Calculated properties

SnGe₃ (R3m) by DFT (PBEsol) => volume of the unit cell (hexagonal axes, 12 atoms) 309.2 Å³
SrAuBi (I41md) by PET-OMat-S (machine-learned potential) => volume of the unit cell (Z = 4) 381.8 Å³
LuTaPtZn (P4mm) by DFT (PBEsol) => volume of the unit cell (4 atoms) 71.19 Å³, volume per atom 17.80 Å³
Ta₃Ga₂N₂ (P-6m2) by DFT (r2SCAN) => volume of the unit cell 94.99 Å³, number of formula units Z 1
PrThAl₄ (P6/mmm) by DFT (r2SCAN) => volume of the unit cell (6 atoms) 143.4 Å³
SnSSe (P-6m2) by r²SCAN+rVV10 (remark: doubtful: it relaxed to a cell whose proportions differ from the given one's by over 8%) => volume of the unit cell 145.7 Å³, number of atoms in the cell 6, volume per atom 24.28 Å³
TiSnTe₄ (I-4) by DFT (PBEsol) => volume of the unit cell 405.7 Å³, number of formula units Z 2
U2W3Si4 (P21/c) by DFT (PBE) => volume of the unit cell (Z = 2) 301.1 Å³
Cu4SnSb (P4/mmm) by DFT (PBEsol) => volume of the unit cell (6 atoms) 93.33 Å³, volume per atom 15.56 Å³
Ra₂MgF₆ (I4/mmm) by r²SCAN0 => volume of the unit cell 279.5 Å³, number of atoms in the cell 18
A15 V₃Sb by DFT (PBE) => volume of the unit cell (8 atoms) 120.3 Å³
Mn₂Sn₃O₈ (P6₃mc) by r²SCAN+U => volume of the unit cell 333.1 Å³, number of formula units Z 2, volume per atom 12.81 Å³
B₄Ge (R-3m) by r²SCAN+SOC => volume of the unit cell (hexagonal axes, 45 atoms) 436.5 Å³, volume per atom 9.700 Å³
LaYO₂F₂ (R3m) by DFT (PBEsol) => volume of the unit cell (hexagonal axes) 255.9 Å³, number of atoms in the cell 18, volume per atom 14.22 Å³
Zr₂Sn₂Se₅S (Pmn2₁) by HSE06+D3 => volume of the unit cell (20 atoms) 498.4 Å³
Sr₃Y₂P₄ (Immm) by DFT (r2SCAN) => volume of the unit cell 538.6 Å³, number of formula units Z 2
Tm₄Nb₂O₁₁ (P-1) by DFT (PBE) => volume of the unit cell (17 atoms) 217.3 Å³
In₄Al₂As₅Sb (Cm) by DFT (PBEsol) => volume of the unit cell (Z = 2) 656.1 Å³
GaPO₄ (I-4) by WC => volume of the unit cell (12 atoms) 169.3 Å³
NiCu₂Al (P4/mmm) by optB86b-vdW => volume of the unit cell (Z = 1) 47.26 Å³, volume per atom 11.82 Å³
SbI₃ (Pnma) by r²SCAN+D4 => volume of the unit cell 693.6 Å³, number of formula units Z 4
orthorhombic tridymite (SiO₂) (C222₁) by rigid-ion Morse (force field) => volume of the unit cell 365.1 Å³, number of atoms in the cell 24
RbNa₂BN₂ (I4/mmm) by PET-OMAD-S (machine-learned potential) => volume of the unit cell (Z = 2) 188.6 Å³, volume per atom 15.71 Å³
B4As3P (P-43m) by DFT-LDA => volume of the unit cell (8 atoms) 102.1 Å³